Q: What does r2SCAN+rVV10 give for hexagonal Li3Al2 (#194)?
A: The total magnetization per formula unit is 0.00 Bohr magnetons.

Task: estimate the DFT (r2SCAN) result for BeAlBO4 (R3).
Answer: total magnetization per formula unit 0.00 Bohr magnetons

Task: estimate the DFT (r2SCAN) result for Fe13Si3 (Amm2).
Answer: total magnetization per formula unit 32.22 Bohr magnetons

Task: estimate the DFT (r2SCAN) result for orthorhombic CeEuNi2Sn4 (#38).
Answer: total magnetization per formula unit 0.00 Bohr magnetons

Q: What does vdW-DF-cx give for orthorhombic Co4Ni (#71)?
A: The total magnetization per formula unit is 7.12 Bohr magnetons.

Task: estimate the DFT (r2SCAN) result for hexagonal La23FeAl72 (#187) (remark: the magnetic order is undecided).
Answer: total magnetization per formula unit 3.62 Bohr magnetons

Task: estimate the optB86b-vdW result for tetragonal PbBiS2F (#129).
Answer: total magnetization per formula unit 0.00 Bohr magnetons

Q: What does DFT-LDA give for tetragonal FeCo5Cd2 (#139) (remark: another spin order may be lower)?
A: The total magnetization per formula unit is 9.32 Bohr magnetons.

Q: What does r2SCAN+rVV10 give for cubic NiS2 (#227)?
A: The total magnetization per formula unit is 0.00 Bohr magnetons.

Task: estimate the DFT (r2SCAN) result for monoclinic Nb2Se2S (#11).
Answer: total magnetization per formula unit 0.00 Bohr magnetons

Q: What does DFT (r2SCAN) give for Zr4TiN5 (I4/m)?
A: The total magnetization per formula unit is 0.00 Bohr magnetons.

Task: estimate the hybrid DFT (HSE06) result for tetragonal Cs2HgF4 (#139).
Answer: total magnetization per formula unit 0.00 Bohr magnetons